With WC, we obtain for AgAlSe2 [R-3m] a cell volume V (hexagonal axes) of 274.4 Å³ and a number of formula units Z of 3. Calculations on Ir2PtGe4 [#166] with HISS yield a cell volume V (hexagonal axes) of 347.0 Å³ and a number of formula units Z of 3.